Within HSE06@PBE, Ge₃O₈Sn in C2/m (uniaxial ε_[001] = +1%, ε_⊥ = 0) is found to have a calculated smallest direct gap of 3.291 eV.
Within LDA, NbMo2 in I4/mmm is found to have a volume of 15.8 Å³/atom.